First-principles data

When NiGe(BO3)2 [#148] is calculated with HSE06, the largest site-resolved magnetic moment is 1.75 μ_B, the volume magnetization μ0M is 0.27 T and the ferromagnetic stabilization energy relative to the lowest competing magnetic order is 0.0 meV per magnetic atom.
We ran r2SCAN on tetragonal spinel lithium zinc niobate and found that its elastic constant C11 is 213 GPa, its elastic constant C12 is 66.0 GPa, its elastic constant C13 is 101 GPa, its elastic constant C33 is 164 GPa, its elastic constant C44 is 73.9 GPa and its elastic constant C66 is 29.7 GPa.
We ran r2SCAN on La2RhPd3Sn4 [#115] and found that its Vzz(La) is 2.59 ×10²¹ V/m², its EFG asymmetry parameter η at the La site is 0.61, its La quadrupolar coupling magnitude is 12.9 MHz, its highest La NQR frequency is 2.65 MHz, its Vzz(Rh) is -1.93 ×10²¹ V/m² and its EFG asymmetry parameter η at the Rh site is 0.00.
We ran r2SCAN+rVV10 on amorphous Ta64La22Hf14 oxide (remark: a learned potential made the glass) and found that its mass density is 7.795 g cm⁻³, its Young's modulus is 96.124 GPa, its average cation coordination is 6.339, its average distance between bonded atoms is 2.145 angstrom and its energy of formation ΔEf is -3.308 eV/atom.
We ran HSE06 on the CuAlTe2(110)/ZnTe(110) heterojunction and found that its valence-band edge of CuAlTe2 above that of ZnTe is 0.23 eV.
When Ba2BiVO6 [#36] is calculated with r2SCAN, the 1D u_rms(Ba) at 298 K is 0.119 angstrom, the 1D u_rms(Bi) at 298 K is 0.102 angstrom, the 1D u_rms(V) at 298 K is 0.106 angstrom and the 1D u_rms(O) at 298 K is 0.140 angstrom.
When AgSbS [#62] is calculated with the study of doping limits (r2SCAN+rVV10, against HSE06's band edges), the p-type doping limit relative to the valence band maximum is -0.56 eV.
We ran r2SCAN+rVV10 on ZnWO4 (zinc tungstate) [#15] (at 300 kelvin) and found that its phonon thermal conductivity in the a direction inside one 100 nm grain is 6.7 W/(m·K), its b-axis κph within one 100 nm crystallite is 0.91 W/(m·K) and its grain-interior phonon thermal conductivity parallel to c at 100 nm grain size is 6.6 W/(m·K).
When Cs2ThBr2Cl4 [#12] is calculated with r2SCAN+rVV10, the mean Bader atomic volume of cesium is 38.2 Å^3, the mean Bader atomic volume of thorium is 20.2 Å^3, the mean Bader atomic volume of bromine is 39.3 Å^3 and the mean Bader atomic volume of chlorine is 33.6 Å^3.
When Nb6TeSe [Pm-3] is calculated with LDA, the cell volume per atom is 17 Å3/atom.
We ran PET-MAD-S 1.6 (machine-learned potential) on La3Pb2Ga [P-3m1] and found that its ΔEf is -0.6 eV/atom.
When cadmium incorporated on the silver sublattice (Cd_{Ag}) in KAg5S3 [#190] (Wyckoff site 6h, x = 0.36, y = 0.36, z = 0.25, growth conditions giving the lowest defect formation energy) is calculated with r2SCAN with HSE06 band edges, the E_f(q = +1, EF = E_VBM) is -0.16 eV and the E_f(q = 0, EF = E_VBM) is 1.02 eV.
When Cr8N [#225] is calculated with PBEsol+DMFT, the largest long-lived d-shell local moment in the paramagnetic state is 0.855 μ_B, the largest instantaneous d-shell moment m_inst is 2.291 μ_B and the mass enhancement m*/m is 1.642.
When Li2FeF5 [#63] is calculated with HSE06, the maximum magnitude of the atomic-sphere moment μ(Fe) is 4.08 μ_B and the maximum magnitude of the atomic-sphere moment μ(F) is 0.11 μ_B.
We ran r2SCAN+rVV10 on andalusite-type Al2GeO5 and found that its ΔEf is -2.8 eV/atom.
When Mn4Fe2GeSi [P-4m2] (at 16 GPa) is calculated with PBEsol, the lowest optical phonon frequency at Γ (imaginary shown as negative) is 168.3 cm-1.
When F-43m SiGe(110) on C2/m PaOBr3(001) is calculated with r2SCAN+rVV10, the W_sep is 0.23 J m⁻², the closest atomic contact across the interface is 2.52 angstrom and the interfacial dipole is -0.42 eV.
We ran r2SCAN+rVV10 on C2H16B9N [P21] and found that its effective mass of electrons along the ab-plane normal is 1.4 m_e, its me* along b is 2.3 m_e and its me*[100] is 4.4 m_e.
We ran r2SCAN on La2MgPt4Sb3 [#115] and found that its 5s-projected electron count per Sb site in the occupied bands is 1.5, its barycentre of the filled part of the Sb 5s band referenced to the Fermi energy is -10.42 eV, its 5p-projected electron count per Sb site in the occupied bands is 3.5 and its barycentre of the filled part of the Sb 5p band referenced to the Fermi energy is -4.10 eV.
We ran PBEsol on NbMoIr6 [#187] (+0.8% strain applied along the [1-100] axis) (remark: doubtful: the average over energy may be far from the value at the Fermi level itself, and can even change the other way) and found that its density of states within about 0.2 eV of the Fermi energy is 0.479 states/eV per atom.
When Bi4F15 [R-3c] is calculated with HSE06, the calculated Eg (one spin channel) is 2.07 eV.
We ran r2SCAN on RuRh2Al8 [Immm] and found that its absorption cross section per unit volume of a small sphere in water from 400 to 700 nm is 9.0 μm²/μm³ and its absorption cross section per unit volume of a small sphere in water from 700 to 1350 nm is 6.7 μm²/μm³.
We ran an estimate of Ce³⁺'s light (r2SCAN+U ΔSCF and a learned potential's force constants) on CsSrH3 [Pm-3m] and found that its estimated ΔE_Stokes(Ce³⁺) is 0.27 eV and its estimated spectral width of each of the two luminescence bands of trivalent cerium at room temperature is 308 meV.
When CsPbSn [#129] is calculated with r2SCAN, the cell volume per atom is 42 Å3/atom.
We ran PBEsol+U on ν-europium borate and found that its static relative permittivity is 13.
When a silicon monovacancy (V_{Si}) in BaSi6ON8 [#44] (Wyckoff 4d, x = 0, y = 0.34, z = 0.46) is calculated with r2SCAN with HSE06 band edges, the number of unpaired electrons in the -3 charge state is 1 and the number of unpaired electrons in the -4 charge state is 0.00.
When ordered Ta0.5Nb0.5Ir3 [#225] is calculated with the RPA on the volume (on r2SCAN's orbitals), the V_RPA is 14.79 Å3/atom.
We ran r2SCAN on MgCu2Au [Pmmn] and found that its copper 3d density of states at the Fermi energy per eV per copper atom is 0.076 and its gold 5d density of states at the Fermi energy per eV per gold atom is 0.057.
We ran r2SCAN on Mg6RhPd [#139] and found that its ρλ along the worst axis is 15.9 ×10⁻¹⁶ Ω m².
When Cs3InO3 [#14] is calculated with r2SCAN+rVV10, the modulus of rigidity is 11.8 GPa, the Young's modulus is 32.0 GPa, the Poisson's ratio ν is 0.35, the ρ is 5.43 g cm⁻³, the bulk modulus (K) is 34.6 GPa and the universal anisotropy index (5G_V/GR + KV/KR − 6) is 0.87.
We ran HSE06 on Ti2N2O(010) surface [#36] (6.0 Å thick film) and found that its surface formation energy is 1.4 J m⁻².
We ran r2SCAN on ordered Mg0.5Zn0.5TiO3 [#146] and found that its Froehlich coupling parameter of the electron polaron is 4.42, its polaron binding energy E_pol (electron) is 380 meV and its average energy of the polar longitudinal-optic modes is 81 meV.